MgSnSr₂ (Fm3̄m, no. 225) by r2SCAN -> shear modulus 20.0 GPa, Young's modulus 48.5 GPa, Poisson ratio 0.22, density 3.93 g/cm³, hydrostatic bulk modulus 28.4 GPa, universal anisotropy index 1.1
MgTe (R3̄m, no. 166), at T = 300 K by r²SCAN+rVV10 -> frequency below which heat is carried (50%) 34 cm-1, frequency below which heat is carried (90%) 74 cm-1